amorphous Hf57Si24Mg19 oxide; r2SCAN+rVV10 (remark: a learned potential made the glass; this method failed its lab check; its conductivities tend to be low); Allen-Feldman thermal conductivity at 300 K: 0.754 W/(m K); thermal diffusivity at 300 K: 0.314 mm²/s
Li₃SbO₄ [P-43n, cubic]; r2SCAN meta-GGA; shear modulus (Hill average): 23.19 GPa; Young's modulus (Hill average): 61.95 GPa; elastic constant C11: 132.9 GPa; elastic constant C12: 27.82 GPa; elastic constant C44: 12.44 GPa; highest zone-centre vibration of the computed cell: 746.1 cm⁻¹
Co (0001)/ZnO (10−10) (wurtzite type) interface; r2SCAN+rVV10 with HSE06 band edges; electron barrier: 0.22 eV
Zn₂MgRb₂S₄ [C2/m, monoclinic]; r2SCAN meta-GGA; distance to the next valence band: 0.00 eV